First-principles data

formula; space group; method; non-SOC r2SCAN band gap [eV]
C2H8N4O3; P21/c; r2SCAN; 5.83